Calculated properties

r2SCAN meta-GGA gives LaYAl2O6 (P4/mmm) a cell volume V of 104.1 Å³ and a number of atoms in the cell of 10.

PET-MAD-S 1.6 (machine-learned potential) gives As2 Ga4 P1 Sb1 (#156) a cell volume V (8 atoms) of 188.8 Å³.